DFT results

Crystal, Symmetry, Method, Result
K2CrCl4, P4/mmm, r²SCAN+U+rVV10, shortest Cr–Cl bond length 2.35 angstrom; shortest K–Cl bond length 3.21 angstrom
LiSrLa7Co2O16, P1, r²SCAN+U, shortest Co–O bond length 1.82 angstrom; shortest Li–O bond length 1.94 angstrom; shortest La–O bond length 2.27 angstrom; shortest Sr–O bond length 2.57 angstrom
Ag2ZnSnS4, I-42m, r²SCAN, shortest Zn–S bond length 2.35 angstrom; shortest Sn–S bond length 2.43 angstrom; shortest Ag–S bond length 2.55 angstrom
C14H20CuN4O12Zn, P-1, r²SCAN+rVV10, shortest H–O bond length 0.98 angstrom; shortest N–H bond length 1.02 angstrom; shortest H–C bond length 1.09 angstrom; shortest C–O bond length 1.24 angstrom; shortest N–Cu bond length 2.01 angstrom; shortest Zn–O bond length 2.05 angstrom
Hf5In3P, P6_3/mcm, r²SCAN, shortest Hf–P bond length 2.57 angstrom; shortest Hf–In bond length 2.95 angstrom; first-neighbor distance r(Hf–Hf) 2.98 angstrom
Y6PdSb2, P-62m, r²SCAN+rVV10, shortest Y–Pd bond length 2.89 angstrom; shortest Y–Sb bond length 3.21 angstrom
CoSbP, P2_1/c, r²SCAN, shortest Co–P bond length 2.21 angstrom; shortest Co–Sb bond length 2.55 angstrom
Nb5W5Mo2, C2/m, r²SCAN, shortest W–Mo bond length 2.74 angstrom; shortest Nb–Mo bond length 2.75 angstrom; first-neighbor distance r(W–W) 2.76 angstrom; shortest Nb–W bond length 2.77 angstrom
CuIn2, Fm-3m, r²SCAN, shortest Cu–In bond length 2.73 angstrom
MnSc2UO8, Cmmm, r²SCAN+U, shortest Mn–O bond length 1.90 angstrom; shortest U–O bond length 2.02 angstrom; shortest Sc–O bond length 2.03 angstrom
Na2AcPuSe4, P2/m, r²SCAN+rVV10, shortest Pu–Se bond length 2.96 angstrom; shortest Na–Se bond length 3.02 angstrom; shortest Ac–Se bond length 3.07 angstrom
Pd3S2, C2/c, r²SCAN, shortest Pd–S bond length 2.33 angstrom
TlNbB2O6, Pna2_1, r²SCAN, shortest B–O bond length 1.35 angstrom; shortest Nb–O bond length 1.79 angstrom; shortest Tl–O bond length 2.72 angstrom
CuScSnS3, Pnma, r²SCAN, shortest Cu–S bond length 2.26 angstrom; shortest Sc–S bond length 2.54 angstrom; shortest Sn–S bond length 2.87 angstrom
KHf(CO3)(PO4), P2_1, r²SCAN, shortest C–O bond length 1.23 angstrom; shortest P–O bond length 1.53 angstrom; shortest Hf–O bond length 2.02 angstrom; shortest K–O bond length 2.77 angstrom
Co4Ni4Ir, C2/m, r²SCAN, first-neighbor distance r(Co–Co) 2.44 angstrom; shortest Co–Ni bond length 2.44 angstrom; first-neighbor distance r(Ni–Ni) 2.44 angstrom; shortest Ni–Ir bond length 2.51 angstrom
ordered RbBr0.5Cl0.5, R-3m, r²SCAN+rVV10, shortest Rb–Cl bond length 3.29 angstrom; shortest Rb–Br bond length 3.40 angstrom
La2YPt4Ge3, P-4m2, r²SCAN, shortest Pt–Ge bond length 2.48 angstrom; shortest Y–Pt bond length 2.79 angstrom; shortest La–Ge bond length 3.28 angstrom
Y4Mg3Ir, P4/mmm, r²SCAN, shortest Y–Ir bond length 3.00 angstrom; shortest Y–Mg bond length 3.27 angstrom
C12H12AlCl2N, P2_1, r²SCAN+rVV10, shortest H–C bond length 1.08 angstrom; first-neighbor distance r(C–C) 1.37 angstrom; shortest N–C bond length 1.47 angstrom; shortest Al–C bond length 1.94 angstrom; shortest Al–Cl bond length 2.14 angstrom
C36 Laves phase TiCr2, -, r²SCAN, first-neighbor distance r(Cr–Cr) 2.37 angstrom; shortest Ti–Cr bond length 2.79 angstrom
MgW2Ir3, P4/mmm, r²SCAN, shortest W–Ir bond length 2.68 angstrom; shortest Mg–Ir bond length 2.76 angstrom
LuB12, Fm-3m, r²SCAN, first-neighbor distance r(B–B) 1.70 angstrom; shortest Lu–B bond length 2.77 angstrom
Yb2PtGe6, Amm2, r²SCAN, shortest Pt–Ge bond length 2.44 angstrom; first-neighbor distance r(Ge–Ge) 2.47 angstrom; shortest Yb–Ge bond length 3.01 angstrom
LaNi2Bi2, P4/nmm, r²SCAN, shortest Ni–Bi bond length 2.57 angstrom; shortest La–Ni bond length 3.31 angstrom
Cs2TiO(P2O7), P2_12_12_1, r²SCAN, shortest P–O bond length 1.49 angstrom; shortest Ti–O bond length 1.65 angstrom; shortest Cs–O bond length 3.00 angstrom
Hf2ON2, P1, r²SCAN, shortest Hf–N bond length 2.07 angstrom; shortest Hf–O bond length 2.11 angstrom
TaPdPtCu, I-4m2, r²SCAN, shortest Pd–Cu bond length 2.74 angstrom; shortest Ta–Pd bond length 2.74 angstrom; shortest Ta–Pt bond length 2.74 angstrom
CuGa2Se4, I-42m, r²SCAN, shortest Cu–Se bond length 2.41 angstrom; shortest Ga–Se bond length 2.42 angstrom
CoBr2, P-3m1, r²SCAN+U+rVV10, shortest Co–Br bond length 2.60 angstrom
RbKAuSb, Ama2, r²SCAN+rVV10, shortest Au–Sb bond length 2.66 angstrom; shortest K–Au bond length 3.52 angstrom; shortest Rb–K bond length 3.59 angstrom
ZrNb2Ru5B2, Cmmm, r²SCAN, shortest Ru–B bond length 2.20 angstrom; shortest Nb–Ru bond length 2.65 angstrom; shortest Nb–B bond length 2.69 angstrom; shortest Zr–B bond length 2.71 angstrom